First-principles data

Within r²SCAN, a Fe6ScGe6(10-11) slab (P6/mmm) (t_film = 3.8 Å) (remark: not the ground state) is found to have a work function of 4.65 eV.